First-principles data

formula & symmetry & functional & main EELS peak energy (TDDFT) [eV] \\
\hline
HfMoP & P$\bar{6}$2m & time-dependent r²SCAN & 22.3 \\